Simulation summary

According to r2SCAN, BaCaLa2Ir (space group P4/mmm) has an interband ε2 (0.5 eV) of 44, an interband ε2 (0.75 eV) of 32, an interband ε2 (1 eV) of 23, an interband ε2 (1.25 eV) of 20, an interband ε2 (1.5 eV) of 16 and an interband ε2 (2 eV) of 16.
According to r2SCAN, CS₅Zr₄ (space group C2/m, No. 12) has an interband ε2 (0.5 eV) of 4.4, an interband ε2 (0.75 eV) of 1.0, an interband ε2 (1 eV) of 0.60, an interband ε2 (1.25 eV) of 0.89, an interband ε2 (1.5 eV) of 1.5 and an interband ε2 (2 eV) of 14.